First-principles data

Ta2OsRh in P4/mmm / GGA-PBE / V/N 16 Å3/atom
rhombohedral Sr₃Dy₂O₆ in R3̄c / HSE / V/N 16 Å3/atom